When Cd2Hg2ZnSe5 in Cm, no. 8 is calculated with PBEsol, the unit cell volume is 542.4 Å³, the number of formula units Z is 2 and the volume per atom is 27.12 Å³.